Simulation summary

NaBeAs [#194] | PBEsol (remark: without LO-TO splitting) | highest Γ-point phonon frequency: 584 cm-1
BaSrAg2Se2F2 [#99] | r2SCAN (remark: without LO-TO splitting) | highest Γ-point phonon frequency: 277 cm-1